With PET-OMat-S (machine-learned potential), we obtain for Co3InSnS2 (#166) a unit cell volume (hexagonal axes) of 330.4 Å³, a number of atoms in the cell of 21 and a volume per atom of 15.73 Å³.